formula, symmetry, method, formation energy [eV/atom]
Ti5Mn7, P-3m1, r2SCAN meta-GGA, -0.10
Y3CuZn2Al3, P-62m, HSE06 hybrid DFT, -0.53
ordered Mg0.25Zn0.75S, "I-42m, No. 121", HSEsol, -1.12
Ge3La2Pd, "Imm2, No. 44", r2SCAN meta-GGA, -0.95
BCeN2, "P-1, No. 2", r2SCAN meta-GGA, -1.54
ScSeCl, F-43m, r2SCAN meta-GGA, -1.84
C10H13N5OS, C2, r2SCAN+rVV10, -0.07
Br4F10H4Si3Y4, "C2/m, No. 12", r2SCAN meta-GGA, -2.65